When As₂Cr₃Fe₃Ge in P6̄2m is calculated with DFT (r2SCAN), the total magnetic moment is 4.69 μB per formula unit.
We ran r²SCAN+U on LiMn4O8 in I41/a (remark: the magnetic order is undecided) and found that its net magnetic moment per formula unit is 13.0 μB.
We ran r²SCAN+U on F₆LiMgV in P4₂nm and found that its magnetic moment per formula unit is 2.00 μB.
We ran hybrid DFT (HSE06) on NaCl-type magnesium selenide and found that its net moment is 0.00 μB per formula unit.
When Fe₇Re₆ in R3̄m is calculated with HSE12 (remark: another spin order may be lower), the total spin moment is 21.89 μB/formula unit.
We ran DFT (r2SCAN) on cryolite-type Cl₆Na₃Sc and found that its net magnetic moment per formula unit is 0.00 μB.
We ran DFT (r2SCAN) on CsS₆Ta₂Tl in P3m1 and found that its magnetic moment is 0.00 μB/formula unit.
We ran DFT (r2SCAN) on Rh₂WZn in P4/mmm and found that its magnetic moment per formula unit is 0.00 μB.
When AgAuSiTe₄Zn in I4̄ is calculated with HSE06+D3, the total spin moment is 0.00 μB per formula unit.
When BaBeP₂Sr in C2/m is calculated with DFT (r2SCAN), the net magnetic moment is 0.00 μB/formula unit.
We ran DFT (r2SCAN) on EuIO₆Zn in P312 and found that its total spin moment per formula unit is 6.00 μB.
When InNi₃ in P6₃/mmc is calculated with optB88-vdW, the net moment is 0.46 μB/formula unit.
We ran DFT (r2SCAN) on MgO₉V₈ in C2/m and found that its magnetic moment per formula unit is 0.00 μB.
We ran r²SCAN-L on Fe₂LaNSi₂ in Cmmm (remark: not the ground state) and found that its magnetic moment is 0.00 μB/formula unit.
We ran r²SCAN+rVV10 on thallium(I) selenate in P3̄m1 and found that its net moment per formula unit is 0.00 μB.
We ran r²SCAN+rVV10 on AsIr₂O₅ in P2₁/c and found that its magnetic moment is 0.00 μB/formula unit.
When AmO₄Rb₄ in C2/m is calculated with DFT (r2SCAN), the total spin moment is 5.00 μB/formula unit.
We ran r²SCAN+U on FeV2O6 in C2/c and found that its net moment is 0.00 μB per formula unit.
We ran DFT (PBE) on Si3(BO3)4 in P-43m and found that its total magnetic moment per formula unit is 0.00 μB.
When AuIn₃Ni₂Sr in Pmmn is calculated with DFT (PBE), the magnetic moment per formula unit is 0.00 μB.
When CMnTa in I4̄m2 is calculated with DFT (PBEsol) (remark: not the ground state), the net moment per formula unit is 1.95 μB.
When Hf₂N₂Ti in C2/m is calculated with DFT (r2SCAN), the magnetic moment is 0.00 μB/formula unit.
When FeMo₂O₈Tl in Pnma is calculated with r²SCAN+U+rVV10, the magnetic moment is 0.00 μB per formula unit.
When YZr2TaO8 in P2/c is calculated with DFT (r2SCAN), the net magnetic moment per formula unit is 0.00 μB.
When GaAl2BN4 in P42/mmc is calculated with DFT (r2SCAN), the magnetic moment is 0.00 μB per formula unit.
When AlCu₅Ni₂ in P4/mmm is calculated with DFT (r2SCAN), the net magnetic moment is 0.00 μB per formula unit.
When tristrontium dinitride in Ia3̄ is calculated with DFT (r2SCAN), the total magnetic moment is 0.00 μB/formula unit.
We ran r²SCAN+rVV10 on BiCa in P6₃/mmc and found that its net moment is 0.00 μB/formula unit.
When FeNi₄Zn₃ in P4/mmm is calculated with DFT (PBEsol) (remark: other calculations of this phase find no net moment), the net moment is 3.25 μB/formula unit.
When β-trilithium phosphate is calculated with DFT (r2SCAN), the total magnetic moment is 0.00 μB/formula unit.
We ran MS0 on CrS₈Sb₃ in R3̄m and found that its total spin moment is 1.96 μB/formula unit.
We ran DFT (r2SCAN) on Co₂GePt₂Si in P4mm and found that its net magnetic moment per formula unit is 1.78 μB.